Within GFN1-xTB (tight binding), cubic Ga$_4$As$_3$P [P$\bar{4}$3m] is found to have a cell volume of 188.9 Å³ and a number of formula units Z of 1.
monoclinic Sn$_3$Ge$_3$S$_3$TeSe$_2$ [Cm] was studied in PET-MAD-S 1.6 (machine-learned potential), where its cell volume equals 621.9 Å³ and its number of atoms in the cell equals 24.
Within r²SCAN, monoclinic Ba$_3$Cu$_2$AgO$_6$ [C2/m] is found to have a cell volume of 375.9 Å³ and a number of formula units Z of 2.
tetragonal Y$_2$MgS$_3$ [I4/mmm] was studied in r²SCAN, where its cell volume equals 242.4 Å³ and its number of atoms in the cell equals 12.
hexagonal Ag2O [P-3m1] was studied in r²SCAN, where its cell volume (Z = 1) equals 42.65 Å³.
hexagonal CeAgGe [P6$_3$mc] was studied in HISS, where its cell volume (6 atoms) equals 140.5 Å³.
WCl6 [R-3] was studied in r²SCAN, where its cell volume (hexagonal axes) equals 578.6 Å³, its number of formula units Z equals 3 and its volume per atom equals 27.55 Å³.
orthorhombic Al$_5$As$_3$Se$_3$ [Pmm2] was studied in r2SCAN+D3(BJ), where its cell volume (11 atoms) equals 261.0 Å³ and its volume per atom equals 23.73 Å³.
Within r2SCAN+rVV10, trigonal Rb$_3$Bi$_2$I$_6$Br$_3$ [P$\bar{3}$m1] is found to have a cell volume (Z = 1) of 601.9 Å³ and a volume per atom of 42.99 Å³.
Within r2SCAN+rVV10, orthorhombic Rb$_2$LiVO$_4$ [Cmc2$_1$] is found to have a cell volume (Z = 4) of 526.7 Å³.
Within PET-MAD-S 1.6 (machine-learned potential), Sn2Cd3S2Te3 [R-3m] (remark: doubtful: the cell's symmetry or starting geometry may have kept it from a lower structure) is found to have a cell volume (hexagonal axes, 30 atoms) of 796.0 Å³.
Within r²SCAN, hexagonal LiZnGe [P$\bar{6}$m2] is found to have a cell volume of 144.5 Å³ and a number of formula units Z of 3.
trigonal MgMnTeO$_6$ [P312] was studied in r²SCAN (remark: not the ground state), where its cell volume equals 96.80 Å³, its number of atoms in the cell equals 9 and its volume per atom equals 10.76 Å³.
Within Stillinger-Weber (force field), wurtzite cadmium monosulfide is found to have a cell volume (Z = 2) of 99.33 Å³.
monoclinic MgGaTlSe$_2$Te$_2$ [C2] was studied in GGA-PBEsol, where its cell volume equals 417.5 Å³ and its number of formula units Z equals 2.
epsilon-titanium(II) oxide was studied in HSE, where its cell volume (Z = 3) equals 60.57 Å³.
Within PBE+U, monoclinic CaCoF$_4$ [P2/c] is found to have a cell volume of 157.3 Å³ and a number of formula units Z of 2.
AlCo3 [Pm-3m] was studied in GGA-PBEsol, where its cell volume (Z = 1) equals 43.86 Å³.
Within r²SCAN, YAsTe [Pnma] is found to have a cell volume (Z = 4) of 307.9 Å³.
Within r²SCAN, tetragonal thallium monofluoride [P4/nmm] is found to have a cell volume of 93.88 Å³ and a number of atoms in the cell of 4.
Within DFT-LDA, monoclinic Y$_4$AsN$_2$Se [P2/m] is found to have a cell volume (8 atoms) of 143.3 Å³ and a volume per atom of 17.92 Å³.
orthorhombic Mg$_2$GaBiN$_4$ [Pmc2$_1$] was studied in optPBE-vdW, where its cell volume equals 224.4 Å³, its number of atoms in the cell equals 16 and its volume per atom equals 14.03 Å³.
Within SevenNet-0+D3(BJ) (machine-learned potential), orthorhombic LiMgInO$_3$ [Imm2] is found to have a cell volume (12 atoms) of 123.5 Å³.
Within GGA-PBEsol, SnO2 [C2/m] is found to have a cell volume of 231.7 Å³, a number of atoms in the cell of 18 and a volume per atom of 12.87 Å³.